1. ZnCu2SiSeS3 in Cm, #8: at 0 K, r2SCAN largest component of the clamped Pockels tensor 1.27 pm/V, highest ratio of constant-strain n³r to relative permittivity along the field 2.63 pm/V, clamped Pockels figure of merit n³r maximised over direction 25.0 pm/V